[GGA-PBEsol] Mn3Ga (Pm-3n): unit cell volume = 89.88 Å³, number of atoms in the cell = 8
[r2SCAN meta-GGA] tetragonal ZrVAs (I4/mmm): unit cell volume (12 atoms) = 201.8 Å³
[MACE-MPA-0 (machine-learned potential)] K3HSe2O8 (C2/m): unit cell volume (Z = 2) = 473.3 Å³
[DFT-LDA] Heusler TiNi2Ga (Fm-3m): unit cell volume = 190.7 Å³, number of atoms in the cell = 16
[GGA-PBEsol] Nb2O5 (I4/mmm): unit cell volume (14 atoms) = 262.3 Å³
[r2SCAN meta-GGA] rhombohedral Mg2AlNbO6 (R3): unit cell volume (hexagonal axes, 30 atoms) = 305.4 Å³
[vdW-DF] monoclinic LuFeGaO4 (Cm): unit cell volume = 182.4 Å³, number of atoms in the cell = 14
[PBE+D3(BJ)] Cd6S5Se (P3m1): unit cell volume (Z = 1) = 309.1 Å³
[r2SCAN meta-GGA] D023 ZrAl3 (I4/mmm): unit cell volume (Z = 4) = 275.2 Å³
[GGA-PBEsol] trigonal SnSiGe2 (P31m): unit cell volume = 297.7 Å³, number of formula units Z = 3
[MACE-MPA-0 (machine-learned potential)] tetragonal CsScHf2O6 (P4/mmm): unit cell volume (10 atoms) = 139.9 Å³
[MACE-MPA-0 (machine-learned potential)] cubic TiMo2V (F-43m): unit cell volume (Z = 4) = 245.3 Å³
[SevenNet-0 (machine-learned potential)] orthorhombic YSc2Ga2N5 (Immm): unit cell volume = 233.3 Å³, number of atoms in the cell = 20
[r2SCAN+D3(BJ)] monoclinic C7H5N (Pc): unit cell volume (26 atoms) = 263.5 Å³
[HSEsol+SOC] trigonal Ge2SnS2Te (P3m1): unit cell volume (Z = 1) = 140.3 Å³, volume per atom = 23.39 Å³
[GGA-PBEsol] monoclinic AlTaO4 (C2/c): unit cell volume (Z = 4) = 226.0 Å³
[GGA-PBE] orthorhombic SmCrO3 (Imma): unit cell volume (20 atoms) = 228.6 Å³
[PET-OMAD-S (machine-learned potential)] orthorhombic VIr (Pmma): unit cell volume = 53.69 Å³, number of formula units Z = 2
[DFT-LDA] ZnGa2GeO6 (P-3m1): unit cell volume = 107.2 Å³, number of atoms in the cell = 10
[PET-MAD-S 1.6 (machine-learned potential)] cubic LiCaSn2 (F-43m): unit cell volume (16 atoms) = 419.9 Å³
[HSE06 hybrid DFT] orthorhombic Ga3SbNAs3 (Pmm2): unit cell volume = 172.0 Å³, number of atoms in the cell = 8, volume per atom = 21.50 Å³
[r2SCAN meta-GGA] WVSiN (Pmm2): unit cell volume = 48.54 Å³, number of atoms in the cell = 4, volume per atom = 12.13 Å³
[r2SCAN meta-GGA] B20 RhGe (P213): unit cell volume = 118.3 Å³, number of atoms in the cell = 8
[GGA-PBE] CaRu2Os2B4 (P-4): unit cell volume (Z = 2) = 227.2 Å³
[r2SCAN meta-GGA] orthorhombic Ag2SnSSe2 (Cmc2_1): unit cell volume (24 atoms) = 637.5 Å³
[PBE+D3(BJ)] monoclinic TaNbV2Se10 (Cm): unit cell volume = 763.7 Å³, number of atoms in the cell = 28, volume per atom = 27.27 Å³
[rVV10] C6H21GaN3P (Cc): unit cell volume (Z = 4) = 1137 Å³
[rVV10] rhombohedral TcF6 (R-3): unit cell volume (hexagonal axes) = 284.8 Å³, number of formula units Z = 3
[AM05] GaAl3Sb4 (P-4m2): unit cell volume = 234.6 Å³, number of formula units Z = 1
[GGA-PBEsol] hexagonal MgNi2Ga (P6_3/mmc): unit cell volume (Z = 2) = 109.3 Å³, volume per atom = 13.66 Å³
[HISS+SOC] monoclinic Cd2Si2PSb3 (C2): unit cell volume = 436.3 Å³, number of atoms in the cell = 16, volume per atom = 27.27 Å³
[r2SCAN meta-GGA] cubic Sr2TiLaO6 (Fm-3m): unit cell volume = 610.2 Å³, number of formula units Z = 4